Simulation summary

r²SCAN run on orthorhombic MgZr2O5 in Cmcm finished: linear pressure coefficient of Eg = 12.6 meV/GPa, theoretical derivative of the band gap with respect to ln V = -1.93 eV, theoretical dE_g^dir/d ln V = -1.68 eV, bulk modulus of elasticity = 153 GPa
r²SCAN run on Sr2Pt3Al9 in Cmcm finished: electronic DOS at the Fermi energy = 0.16 per eV per atom
r²SCAN+rVV10 and r²SCAN run on MoTeS in R3m finished: αe = 0.077, polaron binding energy for electrons = 1.9 meV, electron polaron mass = 0.64 m_e, Fröhlich coupling constant α for holes = 0.095, polaron binding energy Ep (holes) = 2.4 meV, polaron mass for holes = 0.95 m_e
r²SCAN run on orthorhombic LaMg2Cu in Cmcm finished: La 5d partial density of states at the Fermi level per eV per La atom = 1.18, La 4f partial density of states at the Fermi level per eV per La atom = 0.095, Cu 3d partial density of states at the Fermi level per eV per Cu atom = 0.046
r²SCAN+rVV10 run on monoclinic La4Bi2PTe in P2/m finished: product of resistivity and electron mean free path along the least favourable axis = 35.7 ×10⁻¹⁶ Ω m²
r²SCAN run on monoclinic HfZrTiPd4As4 in Pm (remark: metallic, and in good metals electrons carry most of the heat) finished: ratio of bulk modulus to shear modulus = 2.44, longitudinal wave velocity = 4.86 km s⁻¹, shear-wave speed cs = 2.50 km s⁻¹, average acoustic velocity = 2.80 km s⁻¹, T_Debye = 321 K, minimal lattice thermal conductivity (k_min) = 0.81 W/mK
r²SCAN run on tetragonal TiMnIrAl in I-4m2 finished: main component Vzz of the EFG tensor at Al = -0.39 ×10²¹ V/m², Al quadrupolar asymmetry parameter ηQ = 0.20, Al NQCC (absolute value) = 1.37 MHz, highest Al NQR frequency = 0.408 MHz
DD-RSH-CAM run on diamond (C), point defect Na_i (remark: further charges may be stable) finished: charge-state transition level (+/0) referenced to the VBM = 4.08 eV, charge-state transition level (+/0) under the CBM = 1.50 eV